DFT-r2SCAN run on HfZrGe₂O₈ (I4̄m2) finished: strongest infrared line wavenumber = 712 1/cm, IR intensity of the most intense mode = 4169 km/mol, combined IR intensity of all vibrational modes = 10796 km/mol, maximum polar-mode LO frequency ωLO = 901 1/cm
DFT-r2SCAN run on Ca5N2S2 (C2/m) finished: N 2p PDOS per atom integrated over occupied states = 4.9, normalized first moment of the occupied N 2p projected density of states about the VBM = -0.67 eV, S 3p PDOS per atom integrated over occupied states = 5.4, normalized first moment of the occupied S 3p projected density of states about the VBM = -2.65 eV
HSE06+SOC run on Si₁₋ₓGeₓ (x = 0.0625)/Si₀.₅Ge₀.₄₃₇₅Sn₀.₀₆₂₅ heterojunction on Si(001) finished: CBO (Si₀.₅Ge₀.₄₃₇₅Sn₀.₀₆₂₅ − Si₀.₉₃₇₅Ge₀.₀₆₂₅) = 0.115 eV, VBO (Si₀.₉₃₇₅Ge₀.₀₆₂₅ − Si₀.₅Ge₀.₄₃₇₅Sn₀.₀₆₂₅) = -0.593 eV, calculated band gap of Si₀.₉₃₇₅Ge₀.₀₆₂₅ = 1.073 eV, calculated band gap of Si₀.₅Ge₀.₄₃₇₅Sn₀.₀₆₂₅ = 0.596 eV
r2SCAN+rVV10 run on CoZnPF (I4/mmm) finished: ρ_calc = 5.60 g/cm³, energy relative to competing phases = 342 meV/atom, atomisation energy per atom = 3.68 eV atom⁻¹, total density of states (TDOS) at EF = 0.39 per eV per atom
r2SCAN+U run on barium cerium niobate (Ba₂CeNbO₆) (C2/m) finished: density-of-states mass of conduction electrons = 0.99 m_0, effective density of states in the conduction band at room temperature = 2.5e+19 per cm³, energy separation to the next conduction band of the same spin = 0.10 eV, energy separation to the opposite-spin conduction band minimum = 0.06 eV, hole DOS mass mdh = 35 m_0, hole effective density of states (Nv) at room temperature = 5.2e+21 per cm³
DD-r2SCANH with spin-orbit coupling run on Ag₂MoI₄O₁₄ (C2/c), geometry optimized with r2SCAN finished: calculated lowest direct bandgap = 3.89 eV
r2SCAN+rVV10 with HSE06 band edges run on R-3m RbSmSe2(10-11) on Pnma BaCO3(001) (remark: 4f levels left out) finished: VBO (RbSmSe₂ − BaCO₃) = 1.12 eV, CBO (RbSmSe₂ − BaCO₃) = -2.63 eV
r2SCAN+SOC run on Hf₂Pt₂InSb (I4̄2d) (remark: The undoped crystal's own electrons and holes change the coefficient by 10 μV/K or more up to 10¹⁸ per cm³ at 900 K, and the second set's often at heavier doping and lower temperature too. Those values hang on the gap, and on giving electrons and holes the same relaxation time. HSE06 gives these bands a gap of 1.10 eV) finished: intrinsic electron or hole concentration at 600 K = 2.1e+16 per cm³, intrinsic electron or hole concentration at 900 K = 8e+17 per cm³